Calculated properties

According to DFT-PBEsol, Li2AgAsS4 [I-42m, No. 121] has a volume of the unit cell (Z = 2) of 324.4 Å³ and a volume per atom of 20.28 Å³.

According to hybrid DFT (HSE06), CsTlPb2Cl6 [R3, No. 146] has a unit cell volume (hexagonal axes) of 1072 Å³ and a number of atoms in the cell of 30.